Computed values

Y3Ir(100) surface (Pnma, No. 62), 10.7-Å-thick slab by DFT-HSE06 -> E_vac − E_F 3.0 eV
Ti2Pt2GaSb(112) surface (I-42d, No. 122), top layer Ti, then Ti and 2 Pt by DFT-r2SCAN -> E_vac − E_F 3.6 eV
SrSc3(BO3)4(11-20) surface (R32, No. 155), top layer 4 O, then 2 Sc by DFT-r2SCAN -> E_vac − E_F 6.6 eV
Ni4Be4P(11-20) surface (R3m, No. 160), spin-unpolarized by DFT-PBEsol -> E_vac − E_F 5.0 eV
Y3AlN(110) surface (Cmcm, No. 63), 10.2-Å-thick slab by DFT-r2SCAN -> E_vac − E_F 2.8 eV
Fe3Pd5(221) surface (Cmmm, No. 65) by DFT-r2SCAN -> E_vac − E_F 4.7 eV
Rh2Co (P-3m1), (10-10) surface, 9.1 Å film by DFT-r2SCAN -> E_vac − E_F 4.7 eV
Y6BSe3S2(131) surface (C2/m, No. 12), top layer Y, then Y4BSe3S2 by DFT-r2SCAN -> E_vac − E_F 2.6 eV